* BaMg2AuGe (space group I4mm, no. 107): r2SCAN meta-GGA B0 52 GPa
* Ta4MoS10 (space group Cm, no. 8): r2SCAN+rVV10 magnetisation μ0M 0.076 T, DOS spin polarization at EF 39 %
* CrNi6In (space group P4/mmm, no. 123): r2SCAN meta-GGA calculated density 9.17 g/cm3, energy relative to the most stable decomposition products 48 meV per atom, cohesive energy (E_coh) 4.23 eV per atom, N(EF) 0.99 per eV per atom
* InSnS3 (space group P-31m, no. 162): r2SCAN+rVV10 minimum Sn–S interatomic distance 2.42 angstrom, minimum In–S interatomic distance 2.68 angstrom
* NaCuIn2Te4 (space group I-42m, no. 121): r2SCAN+rVV10 heat of formation -0.48 eV per atom
* ZnTi2Se4 (space group Fd-3m, no. 227): r2SCAN meta-GGA plasma frequency 1.20 eV, root-mean-square Fermi velocity 1.59 ×10⁵ m/s, resistivity–mean free path product (ρλ) 58.2 ×10⁻¹⁶ Ω m², degree of spin polarization of the current 93 %
* Ba5Sn2As6 (space group Pbam, no. 55): r2SCAN+rVV10 shifted to the HSE06 gap computed offset of the absorption onset above the band gap 0.28 eV, threshold energy for direct absorption of 10 per micrometer 1.84 eV, α_dir(589 nm) 14 per μm, photovoltaic efficiency limit of a 0.5 μm film from direct optical transitions 13.5 %
* Mn2Ni3Ga (space group P-3m1, no. 164): r2SCAN meta-GGA average volume per atom 12.1 Å3/atom
* Hf5ZrC4 (space group C2/m): r2SCAN meta-GGA absorptive part of the interband relative permittivity at 0.5 eV 43, absorptive part of the interband relative permittivity at 0.75 eV 33, absorptive part of the interband relative permittivity at 1 eV 29, absorptive part of the interband relative permittivity at 1.25 eV 22, absorptive part of the interband relative permittivity at 1.5 eV 19, absorptive part of the interband relative permittivity at 2 eV 14
* Sr2MgPd4As3 (space group P-4m2, no. 115): r2SCAN meta-GGA size of the Mg NMR quadrupolar coupling CQ 2.10 MHz, highest-frequency Mg NQR line 0.631 MHz
* ScTiRu2 (space group P4/mmm, no. 123): r2SCAN meta-GGA R at λ = 450 nm 56 %, R at λ = 550 nm 57 %, R at λ = 633 nm 56 %, R at λ = 650 nm 56 %
* Sc2RuSi2 (space group P4/mbm, no. 127): r2SCAN meta-GGA absorptive part of the interband relative permittivity at 3 eV 12, absorptive part of the interband relative permittivity at 5 eV 8.7
* Hf4BC3 (space group Pm-3m), +1.6% uniaxial strain along [111]: r2SCAN meta-GGA length of lattice vector a 4.690 angstrom, calculated density 12.25 g/cm3, mean nearest-neighbour distance 2.345 angstrom, shortest bond length from Hf to its first coordination sphere 2.345 angstrom, longest Hf bond length in the first coordination shell 2.345 angstrom, ⟨ε⊥⟩ -0.347 %
* C3H3F3LiNO3S (space group P21/c): r2SCAN+rVV10 splitting of the top two valence bands 0.00 eV
* La8IrCu2 (space group C2/m, no. 12), Mössbauer hyperfine parameters of 193Ir: r2SCAN meta-GGA Ir Mössbauer isomer shift with respect to iridium metal 2.42 mm/s
* AgZn2F6 (space group C2/m, no. 12): r2SCAN meta-GGA largest spin magnetic moment in an atom-centered sphere 0.57 μB